{"formula": "Hg3Cd3S5Se", "sg": "P3m1", "xc": "GGA-PBEsol", "bulk modulus B [GPa]": 59}
{"formula": "PbGeBr4", "sg": "P2/m", "xc": "rVV10", "bulk modulus B [GPa]": 20}
{"formula": "Au2InGaTe4", "sg": "I222", "xc": "r²SCAN", "bulk modulus B [GPa]": 16}
{"formula": "Ti3Ag2", "sg": "I4/mmm", "xc": "r²SCAN", "bulk modulus B [GPa]": 118}
{"formula": "MnCoGa", "sg": "I-4m2", "xc": "r²SCAN", "bulk modulus B [GPa]": 116}
{"formula": "Ca2MnTe3", "sg": "Cmcm", "xc": "r2SCAN+rVV10", "bulk modulus B [GPa]": 31}
{"formula": "Mg2Co5B4", "sg": "Fmmm", "xc": "r²SCAN", "bulk modulus B [GPa]": 183}
{"formula": "Ti4Mo5", "sg": "C2/m", "xc": "r²SCAN", "bulk modulus B [GPa]": 185}